Simulation summary

DFT (r2SCAN) run on GaZn14Mg [Amm2] finished: absorption cross section per particle volume (C_abs/V) for a small sphere immersed in water, 400 to 700 nm = 4.2 μm²/μm³, absorption cross section per particle volume (C_abs/V) for a small sphere immersed in water, 700 to 1350 nm = 2.1 μm²/μm³
DFT (r2SCAN) run on Tc8N [P-3m1] finished: avg. Im ε_inter for λ from 800 to 2500 nm = 59
LAK run on L12 PtFe3 [Pm-3m], biaxially strained by +1% in the (111) plane finished: computed E_gap = 0.0 eV
r²SCAN+rVV10 run on beta-NpBr3 finished: single-crystal elastic constant C11 = 65.9 GPa, single-crystal elastic constant C12 = 16.4 GPa, single-crystal elastic constant C13 = 25.6 GPa, single-crystal elastic constant C22 = 25.3 GPa, single-crystal elastic constant C23 = 9.5 GPa, single-crystal elastic constant C33 = 75.7 GPa